Simulation summary

vanadium oxide (V6O) (space group P-31m, #162) was studied in DFT-HSE06, where its unit cell volume equals 85.06 Å³ and its number of atoms in the cell equals 7.

Pb2ZrTiO6 (space group P4mm) was studied in PW91, where its unit cell volume equals 142.0 Å³ and its number of atoms in the cell equals 10.

Within r²SCAN+U, magnesium nickel iron oxide (Mg3NiFe2O8) (space group R-3m, #166) is found to have a unit cell volume (hexagonal axes) of 426.7 Å³ and a number of formula units Z of 3.

Within DFT (LDA), yttria (space group R-3c, #167) is found to have a unit cell volume (hexagonal axes, Z = 6) of 414.7 Å³ and a volume per atom of 13.82 Å³.

Within PET-OMat-S (machine-learned potential), scandium aluminum gallium nitride (Sc2AlGaN4) (space group C2/m, #12) is found to have a unit cell volume of 165.1 Å³ and a number of atoms in the cell of 16.

Within DFT-PBE, HfSnO4 (space group Cmmm) is found to have a unit cell volume of 152.0 Å³ and a number of formula units Z of 2.

ScGeO (space group P4/nmm, #129) was studied in DFT-r2SCAN, where its unit cell volume (6 atoms) equals 93.78 Å³ and its volume per atom equals 15.63 Å³.

molybdenum zirconium titanium nitride (Mo2ZrTiN4) (space group P4mm, #99) was studied in DFT-PBEsol, where its unit cell volume equals 81.71 Å³ and its number of formula units Z equals 1.

BaZnTe2O7 (space group Ama2) was studied in DFT-PBEsol, where its unit cell volume (44 atoms) equals 621.5 Å³.

Within DFT-r2SCAN, Hf2C (space group R-3m) is found to have a unit cell volume (hexagonal axes, Z = 3) of 146.5 Å³ and a volume per atom of 16.27 Å³.

rubidium potassium tungsten oxide (RbKW2O6) (space group Fm-3m, #225) was studied in PET-OMAD-S (machine-learned potential), where its unit cell volume equals 489.6 Å³ and its number of formula units Z equals 4.

AlAgSiSe4 (space group I-4, #82) was studied in SCAN, where its unit cell volume equals 353.4 Å³, its number of formula units Z equals 2 and its volume per atom equals 25.24 Å³.